{"compound": "Ga4GeBi2Se", "space_group": "I-42m, tetragonal", "method": "SevenNet-0 (machine-learned potential)", "G_VRH [GPa]": 11.49, "E_Hill [GPa]": 31.01, "second-order elastic constant C11 [GPa]": 45.04, "second-order elastic constant C12 [GPa]": 28.42, "second-order elastic constant C13 [GPa]": 27.90, "second-order elastic constant C33 [GPa]": 50.49}
{"compound": "Cu4InGe", "space_group": "F-43m", "method": "r²SCAN", "⟨V_Bader⟩(Cu) [Å³]": 12.6, "⟨V_Bader⟩(In) [Å³]": 17.0, "⟨V_Bader⟩(Ge) [Å³]": 17.8}
{"compound": "Ag2CdSiS3Te", "space_group": "Cm, monoclinic", "system": "under biaxial strain of +2.4% in the (001) plane", "method": "GGA-PBEsol", "conduction-band effective mass [m_e]": 0.13}
{"compound": "InCu3Se2", "space_group": "C2/m, monoclinic", "method": "MACE-MPA-0 (machine-learned potential)", "bulk modulus [GPa]": 31}
{"compound": "FrHI4", "space_group": "P-1", "method": "r2SCAN+rVV10", "formation energy per atom [eV per atom]": -0.60}
{"compound": "cubic CuI (110) with a tetragonal AgInSe2 (110) overlayer", "method": "HSE", "remark": "not checked against measurements", "barrier height for holes going from AgInSe2 to CuI [eV]": -0.50, "barrier height for electrons going from CuI to AgInSe2 [eV]": -2.16}
{"compound": "RhCu2", "space_group": "P-3m1, trigonal", "method": "HISS", "lowest q = 0 optical phonon frequency ν_opt (minus sign if imaginary) [cm^-1]": 97.44}
{"compound": "ScPt contact to ZnTe (001)", "method": "r²SCAN", "interfacial energy per unit area (γ_int) [J/m2]": 0.32}
{"compound": "Hf18Si19", "space_group": "Pmma, orthorhombic", "method": "r²SCAN", "magnetization M [μB/atom]": 0.00}
{"compound": "BaRhPdSb2", "space_group": "P4/nmm, tetragonal", "method": "r²SCAN", "⟨V_Bader⟩(Ba) [Å³]": 25.2, "⟨V_Bader⟩(Rh) [Å³]": 22.1, "⟨V_Bader⟩(Pd) [Å³]": 21.7, "⟨V_Bader⟩(Sb) [Å³]": 25.0}
{"compound": "PdAuIn2", "space_group": "P4/mmm, tetragonal", "method": "r²SCAN", "near-Fermi-level density of states (DOS, window half-width ≈ 0.2 eV) [states/eV per atom]": 0.256, "average electron speed at the Fermi level [10⁵ m/s]": 10.97}
{"compound": "TaNi4Ga", "space_group": "C2/m, monoclinic", "method": "r²SCAN", "bulk modulus [GPa]": 214}
{"compound": "Zr2PI2", "space_group": "P-3m1, trigonal", "method": "r2SCAN+rVV10", "plasma frequency [eV]": 3.46, "r.m.s. Fermi speed [×10⁵ m/s]": 7.12, "product of resistivity and mean free path [×10⁻¹⁶ Ω m²]": 29.5, "plasma frequency along the direction where it is lowest [eV]": 0.54, "largest principal plasma frequency [eV]": 4.21, "ρλ product along the best axis [×10⁻¹⁶ Ω m²]": 19.9}
{"compound": "Ba3Sr2LaTe6", "space_group": "C2/m, monoclinic", "method": "r2SCAN+rVV10", "occupied Te 5s band center relative to the Fermi level [eV]": -11.75, "electron occupation of the 5p subshell per tellurium atom": 5.2, "occupied Te 5p band center relative to the Fermi level [eV]": -3.41}
{"compound": "Y4O(NO3)(OH)9", "space_group": "P2_1, monoclinic", "method": "r²SCAN", "centre wavenumber of the strongest Raman band [cm^-1]": 1086, "Raman peak area percent (strongest line)": 7, "scattering efficiency of the strongest Raman line [×10⁻⁹ per cm per sr]": 26, "total Raman scattering efficiency [×10⁻⁹ per cm per sr]": 390, "orientationally averaged clamped-ion permittivity": 2.92}
{"compound": "ZrTaAg", "space_group": "P4/nmm", "method": "PET-OMAD-S (machine-learned potential)", "second-order elastic constant C44 [GPa]": 59.43, "VRH Poisson's ratio": 0.340, "speed of sound (longitudinal, polycrystalline) [km/s]": 4.096, "transverse acoustic velocity vT in polycrystalline form [km/s]": 2.016, "Debye temperature (elastic) [K]": 254.1}